Computed values

Formula; Space group; Theory; Result
CaLa₂PdO₆; No. 14; DFT (r2SCAN); mean longitudinal polar phonon 52 meV
FeZrI₆; No. 162; r2SCAN+U+rVV10; "field gradient Vzz (Fe) -18.4 ×10²¹ V/m²; field gradient's asymmetry (Fe) 0.00; field gradient Vzz (Zr) -0.35 ×10²¹ V/m²; field gradient's asymmetry (Zr) 0.01; quadrupole coupling size (Zr) 1.49 MHz; highest NQR line (Zr) 0.446 MHz"
ZnIn₂Te₄; No. 111; r2SCAN+rVV10; "field gradient Vzz (Zn) 0.78 ×10²¹ V/m²; field gradient's asymmetry (Zn) 0.00; quadrupole coupling size (Zn) 2.31 MHz; highest NQR line (Zn) 0.692 MHz; field gradient Vzz (In) -1.46 ×10²¹ V/m²; field gradient's asymmetry (In) 0.35"
Ca₂BiIrO₆; No. 14; DFT (r2SCAN); calculated band gap with spin-orbit coupling 0.00 eV